Calculated properties

## hexagonal Ga2 Ni1 Ti6 in P-62m
DFT (r2SCAN) results
3d orbital population per Ti atom (occupied states): 2.9
barycentre of the filled part of the Ti 3d band referenced to the Fermi energy: -1.26 eV
3d orbital population per Ni atom (occupied states): 8.7
barycentre of the filled part of the Ni 3d band referenced to the Fermi energy: -2.87 eV
4s orbital population per Ga atom (occupied states): 1.2
barycentre of the filled part of the Ga 4s band referenced to the Fermi energy: -6.49 eV

## cubic N2 W1 in Fd-3m
r2SCAN+rVV10 results
magnetization M: 0.00 μB/atom

## Rb2NaAl3F12 in R-3m
DFT (r2SCAN) results
energy above the hull (EAH): 7 meV per atom
cohesive energy Ec: 4.97 eV per atom
ρ: 3.35 g/cm³

## tetragonal Au4 Mg1 Pd4 (4 1 1) surface in I4/mmm
DFT (r2SCAN) results
specific surface energy: 1.36 J/m^2

## K2NbF7 in P21/c
DFT (r2SCAN) results
remark: without LO-TO splitting
highest-frequency Γ mode without LO–TO splitting: 622 cm-1

## Ba4AgZn3 in Pmm2, (001) surface, ending in Ba over Zn and Ag and, on the other side, ending in Ba over Zn, Zn, Ba, Ba and Ag
DFT (r2SCAN) results
average surface energy: 0.31 J/m^2
tensile surface stress averaged over both faces and all in-plane directions: 0.5 N/m

## Rb3CdNi2F9 in P-3m1
r2SCAN+U results
TN: 58 K
mean-field critical temperature: 113 K
paramagnetic Curie temperature θp: -126 K
magnon band width: 28 meV
fastest spin-wave speed: 10 km/s
minimum magnon velocity v_min: 6.8 km/s

## ZnSc₂S₄ thiospinel
DFT (r2SCAN) results
average volume per atom: 20.6 A^3/atom

## Cs2TaCl6 in P-3m1, on the lattice of Cs2TaBr6
DFT (r2SCAN) results
calculated energy band gap: 0.00 eV

## cubic Ag4 La1 Zn1 in F-43m
DFT (r2SCAN) results
bulk modulus B: 82 GPa

## monoclinic Ca2 O7 V2 in C2/m, Cl substitutional on O (Cl(O)), site 2c at 0 0 0.5
r2SCAN with HSE06 band edges results
remark: further charges may be stable
charge-state transition level (+1/0) referenced to the VBM: 3.39 eV
charge-state transition level (+1/0) under the CBM: 1.39 eV

## orthorhombic Mn1 Se2 in Cmce
r2SCAN+rVV10 results
average interband ε₂ between 800 and 2500 nm: 16

## stannite Cu₂ZnSiTe₄, Si monovacancy (V(Si)), in the growth that favours it most
r2SCAN+rVV10 with HSE06 band edges results
defect formation energy ΔHD,q (q = +2, EF = EV): 2.38 eV
defect formation energy ΔHD,q (q = -1, EF = EV): 3.19 eV
defect formation energy ΔHD,q (q = -2, EF = EV): 3.58 eV
defect formation energy ΔHD,q (q = -4, EF = EV): 5.22 eV

## monoclinic Cr1 O1 Se1 in C2/m
DFT (r2SCAN) results
root-mean-square displacement of selenium atoms along a at 298 K: 0.074 Å
√⟨u_b²⟩ of Se at 298 K: 0.079 Å
rms thermal displacement of Se atoms parallel to c at 298 K: 0.099 Å

## orthorhombic S4 Sc5 Se1 (0 1 0) surface in Immm, top layer S4 Sc5 Se1, then S4 Sc5 Se1
DFT (r2SCAN) results
outward relaxation of surface Sc atoms relative to the slab center: -0.19 Å
outward relaxation of surface Se atoms relative to the slab center: 0.41 Å
outward relaxation of surface S atoms relative to the slab center: 0.15 Å

## 3C-SiC in F-43m, Y substitutional on Si (Y(Si))
hybrid DFT (HSE06) results
zero-phonon line (ZPL) for electron capture at q = 0: 1.27 eV
E_rel (e⁻ capture at q = 0): 0.56 eV
avg. phonon energy (e⁻ capture at q = 0): 75 meV
HR factor S, lower limit (e⁻ capture, charge state 0): 7.4
classical barrier for electron capture by multiphonon emission at a center of charge 0: 0.22 eV
luminescence peak if a centre of charge 0 captures an electron radiatively: 0.71 eV

## Si₂₂C₄₀H₃₈ glass (at.%, mass density 1.772 g cm⁻³)
r2SCAN+rVV10 results
remark: a learned potential made the glass
Young's modulus of elasticity: 90.199 GPa
average bond distance: 1.842 Å
formation energy E_f: 0.038 eV per atom
pressure: -2.080 GPa

## Zr5CN4 in R-3m, (0001) surface, ending in half a plane of Zr over N, Zr, N and Zr
DFT (r2SCAN) results
electron work function: 3.84 eV

## SrTiIr in P4/nmm
DFT (r2SCAN) results
3d orbital population per Ti atom (occupied states): 2.8
barycentre of the filled part of the Ti 3d band referenced to the Fermi energy: -2.59 eV
5d orbital population per Ir atom (occupied states): 8.2
barycentre of the filled part of the Ir 5d band referenced to the Fermi energy: -3.11 eV

## In2Te2S in Imm2, (100) surface
r2SCAN+rVV10 results
specific surface energy: 0.45 J/m^2

## tetragonal Ba1 F4 Zn1 in I4/mcm
DFT (r2SCAN) results
hole effective mass mh* in the (001) plane: 12 m₀
hole effective mass along [001]: 3.9 m₀

## Ca2AlSi2 in Immm
DFT (r2SCAN) results
electric field gradient (EFG) Vzz at calcium nuclei: -0.66 ×10²¹ V/m²
(Vxx − Vyy)/Vzz at the Ca site: 0.25
Ca NQCC (absolute value): 0.647 MHz
maximum calcium nuclear quadrupole resonance (NQR) frequency: 0.138 MHz
electric field gradient (EFG) Vzz at aluminum nuclei: -0.77 ×10²¹ V/m²
(Vxx − Vyy)/Vzz at the Al site: 0.37

## monoclinic Cu1 O3 Si1 in P2₁/c, double counting: following, bands: r2scan, kelvin: 600
r2SCAN+DMFT at 600 K with no U on the anions results
DMFT magnetic-ion character of the band-edge states (lesser of the two edge values, 0 if there is no gap or a broad band defines it): 35 %

## cubic C1 Hf2 in Fd-3m, single gallium impurity atom
DFT (r2SCAN) results
remark: it replaces C
dissolution enthalpy under solute-saturated conditions: 3.44 eV
change in volume on solute incorporation: 13.8 Å³ per solute atom

## tetragonal Hf2 Ru1 Zr1 in P4/mmm
DFT (r2SCAN) results
ε′(633 nm): 1.1
dielectric loss factor ε″ at 633 nm wavelength: 23

## orthorhombic Fe2 Sc1 Si2 in Pbcm
DFT (r2SCAN) results
modulus of rigidity (G): 114 GPa
Young's modulus of elasticity: 272 GPa

## trigonal Co1 O6 Ru1 Sr1 (11-22) surface in P312, top layer half a layer of O, then O, half a layer of O and SrCoRu, from the bulk band edges
r2SCAN+U results
surface electron affinity (EA): 5.92 eV

## Mn3Si in Pm-3n
LAK results
magnetization M: 2.83 μB/atom

## monoclinic Ag1 Ca2 O6 W1 in P2₁/c
DFT (r2SCAN) results
hole effective mass at 4° from the a axis: 2.2 m₀
hole effective mass along the b axis: 2.4 m₀
hole effective mass mh* at 4° from the (001) normal: 8.4 m₀

## tetragonal Mg3 Ni4 Sc1 in P4/mmm
DFT (r2SCAN) results
mean Bader basin volume V_Bader of Sc: 10.3 Å3
mean Bader basin volume V_Bader of Mg: 5.5 Å3
mean Bader basin volume V_Bader of Ni: 21.9 Å3

## rhodarsenide (Rh₂As)
DFT (r2SCAN) results
stiffness matrix element C11: 230 GPa
stiffness matrix element C12: 163 GPa
stiffness matrix element C13: 187 GPa
stiffness matrix element C22: 284 GPa
stiffness matrix element C23: 173 GPa
stiffness matrix element C33: 311 GPa

## orthorhombic Au6 Cr1 Ga1 in Fmmm
DFT (r2SCAN) results
ρ: 15.9 g/cm³